Calculated properties

| Compound | Symmetry | Functional | Remark | Result |
|---|---|---|---|---|
| Cu1 Er2 O4 | I4/mmm, tetragonal | PBEsol | other calculations of this phase find no net moment | net moment per formula unit 6.10 μB |
| Ca1 Cu1 Mn1 Se4 Zn1 | Cm, monoclinic | r2SCAN | - | total magnetic moment per formula unit 0.00 μB |
| Co4TiAl3 | Im-3m | PBE | another spin order may be lower | net moment per formula unit 0.84 μB |
| Cr4 Ga1 Ni1 S8 | F-43m, cubic | r2SCAN | - | total spin moment per formula unit 0.00 μB |